When AlMnAgTe3 [#8] is calculated with PBEsol+U (remark: not the ground state), the largest single-site spin moment (m_max) is 4.540 Bohr magnetons.
We ran MS-PBEl on K2UBr6 [Fm-3m] and found that its largest single-site spin moment (m_max) is 2.057 Bohr magnetons.
We ran PBEsol+SOC on Cs2MoCl5 [P4/mmm] (remark: not the ground state) and found that its largest single-site spin moment (m_max) is 2.385 Bohr magnetons and its highest atom-resolved orbital moment mL in absolute value is 0.067 Bohr magnetons.
We ran PBEsol+SOC on a (0001)-oriented surface of Cd2EuSb2 [#164] (7.4 Å film) and found that its largest single-site spin moment (m_max) is 6.580 Bohr magnetons and its highest atom-resolved orbital moment mL in absolute value is 0.213 Bohr magnetons.